| Formula | Space group | Case | Theory | Remark | ΔM_net [μB] |
|---|---|---|---|---|---|
| tetragonal ordered Mg0.5Zn0.5SiAs2 | I-4 | Va_Si⁰ defect, 2b position, fractional coordinates (0, 0, 0.5), silicon-rich conditions | r2SCAN meta-GGA | ends as As on Si's site beside a vacancy of As | 0.0 |